First-principles data

r²SCAN+rVV10 predicts that a randomly mixed alloy of Cd0.743Ge0.257Te [F-43m] (remark: The cell didn't keep the structure that is given, since its atoms moved up to 1.1 Å from their sites, so its values are those of a distorted form) has a mean lengths of the given structures bonds (Cd–Te) of 2.84 Å and a mean lengths of the given structures bonds (Ge–Te) of 2.85 Å.
r²SCAN+rVV10 predicts that a randomly mixed alloy of B0.964Sb0.036N [P6_3/mmc] (remark: The cell didn't keep the structure that is given, since its atoms moved up to 1.2 Å from their sites, so its values are those of a distorted form) has a mean lengths of the given structures bonds (B–N) of 1.45 Å and a mean lengths of the given structures bonds (Sb–N) of 2.00 Å.